DFT results

According to r2SCAN+rVV10, CsAgS₃ (C2/c) has a cell volume (Z = 4) of 542.8 Å³.
According to DFT (r2SCAN), HfW3N (P4/nmm) has a cell volume of 142.8 Å³ and a number of formula units Z of 2.
According to DFT (r2SCAN), TaW₃C₂N₂ (P3m1) has a cell volume (8 atoms) of 83.75 Å³.
At the r2SCAN+rVV10 level, HgPO3Br (P21) shows a cell volume (12 atoms) of 214.2 Å³.
At the DFT (r2SCAN) level, MgInGa (Amm2) shows a cell volume of 252.2 Å³ and a number of atoms in the cell of 12.
According to PET-OMAD-S (machine-learned potential), Sc2RuIr (P4/mmm) has a cell volume of 63.87 Å³ and a number of formula units Z of 1.
At the r2SCAN+rVV10 level, Li₂CeI₆ (P-31m) shows a cell volume (Z = 1) of 323.7 Å³.
According to PET-OMAD-S (machine-learned potential), cubic NaTaO3 (Pm-3m) has a cell volume (Z = 1) of 61.47 Å³.
At the MACE-MPA-0 (machine-learned potential) level, Ca₂AlSbO₆ (Fm-3m) shows a cell volume of 465.7 Å³, a number of atoms in the cell of 40 and a volume per atom of 11.64 Å³.
According to r2SCAN+rVV10, InGaS₂ (I4/mcm) has a cell volume of 363.7 Å³ and a number of formula units Z of 4.
At the DFT (LDA) level, Si₂CGe (P3m1) shows a cell volume (4 atoms) of 58.54 Å³ and a volume per atom of 14.63 Å³.
According to r2SCAN+rVV10, GaP (P63/mmc) has a cell volume of 98.79 Å³ and a number of atoms in the cell of 4.
At the HISS level, CsNa2ScCl6 (R3) shows a cell volume (hexagonal axes, 30 atoms) of 862.6 Å³.
According to PET-OMAD-S (machine-learned potential), K₈TeSe₃ (Pm-3m) has a cell volume (12 atoms) of 461.8 Å³ and a volume per atom of 38.49 Å³.
At the DFT (r2SCAN) level, Sc₃Hf₂NbN₆ (C2/m) shows a cell volume of 270.8 Å³ and a number of atoms in the cell of 24.
At the HSE06+D3 level, LiSnI₃ (Cmc2₁) shows a cell volume of 728.4 Å³ and a number of atoms in the cell of 20.
At the vdW-DF-cx level, wurtzite indium phosphide shows a cell volume (4 atoms) of 104.8 Å³ and a volume per atom of 26.20 Å³.
According to DFT-PBE, zirconium carbosulfide MAX phase has a cell volume of 124.0 Å³ and a number of atoms in the cell of 8.
According to AM05, Rb₃ScCl₆ (Fm-3m) has a cell volume of 1387 Å³, a number of formula units Z of 4 and a volume per atom of 34.69 Å³.
According to DFT-PBEsol, Bi₂PbSnO₆ (Pmm2) has a cell volume (Z = 1) of 167.0 Å³.
According to DFT (r2SCAN), La2Pt5Ga3 (Ibam) has a cell volume of 782.0 Å³ and a number of formula units Z of 4.
At the r2SCAN+U level, Na4Ni2Sn5O14 (C2) shows a cell volume of 652.5 Å³ and a number of atoms in the cell of 50.
According to PET-OMat-S (machine-learned potential), RuNi3N (C2/m) has a cell volume (20 atoms) of 215.5 Å³ and a volume per atom of 10.77 Å³.
At the hybrid DFT (HSE06) level, zinc metasilicate ilmenite shows a cell volume (hexagonal axes) of 269.2 Å³ and a number of formula units Z of 6.
According to r2SCAN+U, CaBi16Ni7O48 (C2/m) has a cell volume (144 atoms) of 1842 Å³.
At the DFT (r2SCAN) level, Nb₆AlSb (Pm-3) shows a cell volume of 143.6 Å³ and a number of formula units Z of 1.
At the hybrid DFT (HSE06) level, ZnCN2 (R-3m) shows a cell volume (hexagonal axes) of 129.7 Å³ and a number of formula units Z of 3.
At the r2SCAN+rVV10 level, C₁₂H₂₄CdN₁₀O₁₀ (P-1) shows a cell volume (Z = 1) of 498.2 Å³.
At the DFT-PBEsol level, Ga₃AlN₄ (R-3m) shows a cell volume (hexagonal axes) of 218.8 Å³ and a number of formula units Z of 3.
At the DFT (r2SCAN) level, Au₂RuO₃ (C2/m) shows a cell volume of 326.9 Å³ and a number of atoms in the cell of 24.
According to DFT-PBEsol, BeCd2Zn2Te5 (R3m) has a cell volume (hexagonal axes, 30 atoms) of 874.4 Å³.
According to DFT (r2SCAN), TiW₃ (P4/mmm) has a cell volume (4 atoms) of 63.32 Å³.